{"compound": "In2SeS2", "space_group": "I41md", "system": "electron carriers", "method": "r²SCAN with spin–orbit coupling", "600 K Seebeck coefficient when doped to 1e+18 carriers per cubic centimeter [μV/K]": -423, "600 K Seebeck coefficient when doped to 1e+19 carriers per cubic centimeter [μV/K]": -231, "600 K Seebeck coefficient when doped to 1e+20 carriers per cubic centimeter [μV/K]": -82}
{"compound": "Y2Sc4C3S3", "space_group": "C2/c", "method": "DFT-r2SCAN", "average QTAIM atomic volume of Y [Å3]": 13.6, "average QTAIM atomic volume of Sc [Å3]": 10.1, "average QTAIM atomic volume of C [Å3]": 19.2, "average QTAIM atomic volume of S [Å3]": 24.9}
{"compound": "PbSnBr4", "space_group": "C2/m", "method": "r²SCAN shifted to the HSE06 gap with spin–orbit coupling", "long-wavelength refractive index": 2.29, "ε_∞": 5.26, "refractive index at 589 nm": 2.46, "birefringence in the long-wavelength limit": 0.093, "birefringence Δn at 589 nm": 0.114, "direct absorption onset at α = 1 μm⁻¹ [eV]": 2.78}
{"compound": "skutterudite IrAs3 (100) deposited on tetragonal Sr3Ti2O7 (001)", "method": "r²SCAN+rVV10 with HSE06 band edges", "hole barrier from IrAs3 into Sr3Ti2O7 [eV]": 3.31, "electron barrier from Sr3Ti2O7 into IrAs3 [eV]": 0.587}
{"compound": "Cs2Ag2TiTe4", "space_group": "C222", "method": "DD-RSH-CAM", "theoretical band gap [eV]": 2.11}
{"compound": "Ti4IrIn", "space_group": "C2/m", "method": "DFT-r2SCAN", "Fermi-level density of states [per eV per atom]": 0.61}
{"compound": "CaAuSn", "space_group": "Imm2", "system": "(001)-oriented surface, terminated by a half layer of Ca, with 2 Au beneath and, on the other side, terminated by a half layer of Ca, with Ca and 2 Sn beneath", "method": "DFT-r2SCAN", "average surface energy [J/m²]": 0.97, "mean direction-averaged surface stress (tensile positive) [N/m]": -0.3}
{"compound": "PaOI", "space_group": "R-3m", "method": "r²SCAN+rVV10 shifted to the HSE06 gap", "long-wavelength refractive index": 3.74, "ε_∞": 14.0, "refractive index at 589 nm": 2.47, "birefringence in the long-wavelength limit": 0.562, "birefringence Δn at 589 nm": 1.371, "direct absorption onset at α = 1 μm⁻¹ [eV]": 0.80}
{"compound": "FeBe2", "space_group": "P3m1", "system": "(0001) surface", "method": "DFT-r2SCAN", "remark": "on the first side of (0001), next to Be, at a higher saddle than the lowest, with the bond at 1.90 Å", "N2 dissociation TS energy (r2SCAN) [eV]": 0.50}
{"compound": "CdInPSe", "space_group": "R3m", "system": "substitutional tin impurity at the indium site", "method": "DFT-HSE06", "(1+/0) level relative to the valence band maximum [eV]": 1.35, "(1+/0) level's depth below the conduction band minimum [eV]": 0.01}
{"compound": "Ra2LaCu2TaO8", "space_group": "P4/mmm", "method": "DFT-r2SCAN", "average volume per atom [Å^3/atom]": 14.1}
{"compound": "Im-3m Na(110) on P21 HfZrO4(001) [ferroelectric hafnia (100)]", "method": "r²SCAN+rVV10", "remark": "this method failed a lab check: work of separation", "work per unit area to separate the interface into two free surfaces [J/m²]": 0.89}